First-principles data

Compound; Symmetry; Case; Functional; Remark; Result
RhPd5; P4/mmm, tetragonal; (110) facet, film 7.7 angstroms in thickness; OFR2; -; work function Φ 5.08 eV
LiH2N; C2/c; sheet, 2 layers; PET-OMAD-S+D3(BJ) (machine-learned potential); -; cleavage energy E_cl 0.37 J/m2
stannite Cu2HgGeS4; I-42m, tetragonal; -; r2SCAN with spin–orbit coupling; The undoped crystal's own electrons and holes change the coefficient by 10 μV/K or more up to 10¹⁹ per cm³ at 600 K and up to 10²⁰ at 900 K, and the second set's often at heavier doping and lower temperature too. Those values, of which some even have their sign reversed, hang on the gap, and on giving electrons and holes the same relaxation time. r2SCAN usually makes a gap too narrow. HSE06 gives these bands a gap of 1.09 eV; "intrinsic S at T = 300 K (DOS scattering model) -460 μV K⁻¹; intrinsic S at T = 600 K (DOS scattering model) -211 μV K⁻¹; intrinsic S at T = 900 K (DOS scattering model) -136 μV K⁻¹"
CaAgSbTe3; P2_1/m, monoclinic; -; r2SCAN+rVV10 shifted to the HSE06 gap; -; "calculated absorption onset energy minus bandgap 0.24 eV; E_onset (direct absorption, α = 10/μm) 1.71 eV; 589 nm absorption coefficient due to k-conserving transitions 25 per μm; ideal solar cell efficiency for a 0.5 μm thick absorber with direct absorption only 26.3 %"
single-layer palladium diselenide/platinum(110) interface; -; -; r2SCAN+rVV10 with HSE06 band edges; this method failed a lab check: a barrier's change between two contacts, against spectra; "Schottky barrier to the conduction band 0.978 eV; Schottky barrier to the valence band 1.267 eV"
Ni4IrCu3; P2/c, monoclinic; -; DFT-r2SCAN; -; local magnetic moment on Ir 0.45 μB
Ba6P2N; P2_1/c, monoclinic; -; r2SCAN+rVV10; -; "bulk-to-shear modulus ratio 1.79; v_l 3.09 km/s; transverse sound velocity 1.75 km/s; average sound velocity 1.95 km/s; θ_Debye 177 K; minimal lattice thermal conductivity (k_min) 0.34 W/(m K)"
ordered Ge0.75Si0.25; P-4m2, tetragonal; -; r2SCAN shifted to the HSE06 gap; -; "refractive index n (λ → ∞) 3.69; clamped-ion dielectric permittivity ε(∞) 13.6; 589 nm refractive index 4.67; long-wavelength Δn 0.005; birefringence (λ = 589 nm) 0.041; E_onset (direct absorption, α = 1/μm) 1.67 eV"
bismuth(0001)/silicon nitride (10−10) (β-silicon nitride structure); -; -; r2SCAN+rVV10; -; interface spacing 2.21 Å
BaZn4Ga2; Cmmm; -; DFT-r2SCAN; -; "interband contribution to ε_2 at 3 eV 13; interband contribution to ε_2 at 5 eV 4.1"
wurtzite BP; -; arsenic dopant on a boron site, on 1 of 24 sublattice sites; DFT-r2SCAN; -; substitution energy E_sub 4.93 eV
cubic TiRu(100)/cubic barium zirconate (100) junction; -; -; r2SCAN+rVV10; this method failed a lab check: work of separation; work of interfacial separation 3.11 J/m2
Y2ZrPd5Al2; P4/mbm, tetragonal; -; DFT-r2SCAN; -; g(E_F) 0.59 per eV per atom
MnFe3O5; Cmcm, orthorhombic; -; r2SCAN+U; -; "11 component of the elastic stiffness tensor in Voigt notation 342 GPa; 12 component of the elastic stiffness tensor in Voigt notation 118 GPa; 13 component of the elastic stiffness tensor in Voigt notation 117 GPa; 22 component of the elastic stiffness tensor in Voigt notation 285 GPa; 23 component of the elastic stiffness tensor in Voigt notation 130 GPa; 33 component of the elastic stiffness tensor in Voigt notation 294 GPa"
Sc3Co2RuSn3; P-62m, hexagonal; -; DFT-r2SCAN; -; "normalized volume derivative of the magnetic moment, (V/M)(dM/dV) 2.27; bulk modulus 109 GPa"
NiCoS2; P-4m2, tetragonal; -; rev-vdW-DF2; "not the ground state; doubtful"; volume per atom 15.8 Å3/atom
Ni7Ir; Fm-3m; -; DFT-r2SCAN; -; "Ni 3d orbital occupancy per atom 8.8; DOS-weighted average of E − E_F over occupied Ni 3d states -2.36 eV; Ir 5d orbital occupancy per atom 8.1; DOS-weighted average of E − E_F over occupied Ir 5d states -3.63 eV"
K2AgF4; P21/c; -; DFT-r2SCAN; -; "K phonon band center 139 cm-1; Ag phonon band center 142 cm-1; F phonon band center 234 cm-1"
SrCu3Sb2; C2/m, monoclinic; -; DFT-r2SCAN; -; "free-carrier plasma frequency 3.18 eV; root-mean-square Fermi velocity 5.78 ×10⁵ m/s; ρ_0 × λ 29.8 ×10⁻¹⁶ Ω m²; lowest plasma frequency ω_p 1.92 eV; maximum plasma frequency 3.91 eV; product of resistivity and electron mean free path along the most favourable axis 20.0 ×10⁻¹⁶ Ω m²"
ordered Mg0.5Cd0.5O; Pna2_1, orthorhombic; -; DFT-r2SCAN; -; volume per atom 13.8 Å3/atom
ordered InSe0.25S0.75; Pmn2_1, orthorhombic; p-type conduction; HSE06 with spin–orbit coupling; -; "Seebeck coefficient at 300 K and a carrier concentration of 1e+18 cm⁻³ 619 μV K⁻¹; Seebeck coefficient at 300 K and a carrier concentration of 1e+19 cm⁻³ 422 μV K⁻¹; Seebeck coefficient at 300 K and a carrier concentration of 1e+20 cm⁻³ 231 μV K⁻¹; Seebeck coefficient at 300 K and a carrier concentration of 1e+21 cm⁻³ 83 μV K⁻¹"
YIr6Ge3Si; P-6m2, hexagonal; (10-10) facet, terminated by half a plane of Ir over Y; DFT-r2SCAN; -; work function Φ 3.58 eV
Hf2ZrFe9; R-3m, rhombohedral; -; DFT-r2SCAN; -; "free-carrier plasma frequency 3.21 eV; root-mean-square Fermi velocity 3.78 ×10⁵ m/s; ρ_0 × λ 18.8 ×10⁻¹⁶ Ω m²; lowest plasma frequency ω_p 2.91 eV; maximum plasma frequency 3.35 eV; product of resistivity and electron mean free path along the most favourable axis 17.2 ×10⁻¹⁶ Ω m²"
CaAl2SiO6; Cc, monoclinic; vacancy on the calcium sublattice; DD-RSH-CAM; -; "(+1/+2) double donor level above the valence band 2.03 eV; (+1/+2) double donor level below the conduction band 6.68 eV; (−1/+1) transition level above the valence band 2.17 eV; (−1/+1) transition level below the conduction band 6.54 eV; (−2/−1) double acceptor level above the valence band 3.55 eV; (−2/−1) double acceptor level below the conduction band 5.17 eV"
MgGa4O7; C2/c, monoclinic; silicon dopant on a gallium site, site (0.15, 0.08, 0.83), multiplicity 8, Wyckoff letter f; r2SCAN with HSE06 band edges; -; "(0/+1) donor level above the valence band 4.47 eV; (0/+1) donor level below the conduction band 0.04 eV"
LaSb5O12; R-3m, rhombohedral; -; DFT-r2SCAN; -; "La RMS displacement per axis at 298 K 0.075 Å; Sb RMS displacement per axis at 298 K 0.065 Å; O RMS displacement per axis at 298 K 0.088 Å"
BaCaZn2Ag2; P-3m1; -; DFT-PBEsol; -; calculated E_gap 0.00 eV
ordered In0.25Ga0.75S; P2_1/m, monoclinic; (10-1) facet; r2SCAN+rVV10; may be polar; surface energy per unit area 0.47 J/m2
TiV3Zn2C2; P3m1; -; DFT-r2SCAN; -; "optical reflectivity R at 450 nm 50 %; optical reflectivity R at 550 nm 52 %; optical reflectivity R at 633 nm 53 %; optical reflectivity R at 650 nm 53 %"
Cs3ThPu2Te6; C2/m, monoclinic; -; r2SCAN+rVV10; -; formation energy from the elements -1.48 eV/atom
CaGa2Al2; P4/nmm, tetragonal; -; DFT-r2SCAN; -; mean interband ε″ (800–2500 nm) 20
C26H24Cl2CoN4O8; P-1; -; r2SCAN+rVV10; -; "average Bader volume per N atom 15.0 Å^3; average Bader volume per H atom 4.7 Å^3; average Bader volume per Co atom 9.1 Å^3; average Bader volume per C atom 9.8 Å^3; average Bader volume per O atom 16.6 Å^3; average Bader volume per Cl atom 32.8 Å^3"